Calculated properties

## Zr67W28Ir5 glass
DFT (r2SCAN) results
remark: a learned potential made the glass; some cells are partly ordered
states at Fermi level: 0.95 per eV per atom
bare Sommerfeld coefficient: 2.6 ×10⁻⁴ k_B/K per atom

## Ni63Si28Cu9 glass
DFT (r2SCAN) results
remark: a learned potential made the glass; some cells are partly ordered
states at Fermi level: 0.54 per eV per atom
bare Sommerfeld coefficient: 1.6 ×10⁻⁴ k_B/K per atom